DFT results

We ran PET-OMat-S (machine-learned potential) on monoclinic ScInAl₄N₆ [Cm] and found that its cell volume V (Z = 2) is 287.0 Å³ and its volume per atom is 11.96 Å³.
When spinel cadmium gallium oxide [Fd3̄m] is calculated with PET-OMat-S (machine-learned potential), the cell volume V is 671.5 Å³ and the number of atoms in the cell is 56.
We ran LDA on r-boron nitride [R3m] and found that its cell volume V (hexagonal axes) is 51.92 Å³ and its number of atoms in the cell is 6.
We ran HSE06 on Mg4HgS5 [R3m] and found that its cell volume V (hexagonal axes, 30 atoms) is 700.2 Å³.
When tetragonal Y₈Ge₅Sb [I4̄] is calculated with r2SCAN, the cell volume V (28 atoms) is 707.6 Å³.
When hexagonal Cu₈CrO₆ [P6₃cm] is calculated with PBE+U, the cell volume V is 382.8 Å³ and the number of formula units Z is 2.
When trigonal BAl₃N₂P₂ [P3m1] is calculated with PET-MAD-S 1.6 (machine-learned potential), the cell volume V is 113.8 Å³, the number of formula units Z is 1 and the volume per atom is 14.22 Å³.
When orthorhombic ordered Sr₀.₅Ca₂.₅Sn₅ [Amm2] is calculated with PBEsol, the cell volume V (32 atoms) is 888.0 Å³.
We ran PET-OMAD-S (machine-learned potential) on orthorhombic ordered Cd₀.₅Zn₀.₅S₀.₇₅Se₀.₂₅ [Amm2] and found that its cell volume V (16 atoms) is 361.9 Å³.
We ran r2SCAN on Hf2Zr8NiSb5 [I422] and found that its cell volume V is 683.2 Å³, its number of atoms in the cell is 32 and its volume per atom is 21.35 Å³.
When cubic ZnCo [Pm3̄m] is calculated with PBEsol, the cell volume V (Z = 1) is 22.75 Å³.
When YPtAg [Cmcm] is calculated with r2SCAN, the cell volume V (12 atoms) is 244.8 Å³.
When orthorhombic YMoO₃ [Pnma] is calculated with HSE06 (remark: not the ground state), the cell volume V is 244.0 Å³, the number of atoms in the cell is 20 and the volume per atom is 12.20 Å³.
We ran r²SCAN+rVV10 on orthorhombic Rb₂LiHgBr₅ [Cmc2₁] and found that its cell volume V (Z = 4) is 1148 Å³.
We ran PBE on tetragonal Cs₂MnH₅F [I4mm] and found that its cell volume V is 377.6 Å³ and its number of atoms in the cell is 18.
We ran r2SCAN on Ni8OSe15 [Cm] and found that its cell volume V (48 atoms) is 871.7 Å³ and its volume per atom is 18.16 Å³.
We ran SevenNet-l3i5 (machine-learned potential) on tetragonal Hf₃TiFe₄ [P4/mmm] and found that its cell volume V is 118.3 Å³, its number of formula units Z is 1 and its volume per atom is 14.79 Å³.
When monoclinic Ta₂Nb₂Pt [Cm] is calculated with r2SCAN, the cell volume V (Z = 2) is 173.8 Å³ and the volume per atom is 17.38 Å³.
We ran BEEF-vdW on rhombohedral Bi₂Sc₂AlN₅ [R3m] and found that its cell volume V (hexagonal axes, 30 atoms) is 394.6 Å³.
We ran vdW-DF-cx on monoclinic ZrTiV₄Si₁₂ [P2] and found that its cell volume V is 244.2 Å³ and its number of formula units Z is 1.
We ran EAM (force field) on cubic WMoNiAl [F4̄3m] and found that its cell volume V (Z = 4) is 246.5 Å³.
When cubic Sc₃AlN [Pm3̄m] is calculated with r2SCAN, the cell volume V (Z = 1) is 85.88 Å³.
We ran HSE12 on Ca2Pd2Ag [C2/c] and found that its cell volume V (20 atoms) is 444.0 Å³.
When rhombohedral Ru₅Co₂ [R3̄m] is calculated with PET-OMat-S (machine-learned potential), the cell volume V (hexagonal axes) is 276.1 Å³ and the number of formula units Z is 3.
When monoclinic HfV₃O₈ [C2/m] is calculated with r2SCAN, the cell volume V (24 atoms) is 250.3 Å³ and the volume per atom is 10.43 Å³.
We ran PET-MAD-S 1.6 (machine-learned potential) on trigonal TiGe₃O₈ [P3m1] and found that its cell volume V (Z = 1) is 258.2 Å³.
When tetragonal Ta₄MoSi₃ [I4/mcm] is calculated with r2SCAN, the cell volume V is 494.8 Å³ and the number of atoms in the cell is 32.
When orthorhombic Cs₂AgAuTiS₄ [C222] is calculated with r2SCAN, the cell volume V (18 atoms) is 501.9 Å³.
We ran AM05 on orthorhombic CsCuS [Cmcm] and found that its cell volume V (12 atoms) is 431.1 Å³.
We ran HSE06 on orthorhombic BeZnTe₂ [Pna2₁] and found that its cell volume V (Z = 4) is 407.0 Å³.
When monoclinic CuIn₄Sb [C2/m] is calculated with PBEsol, the cell volume V is 286.4 Å³ and the number of formula units Z is 2.
We ran PBEsol on orthorhombic GeSiCSn [Pmm2] and found that its cell volume V (4 atoms) is 71.93 Å³.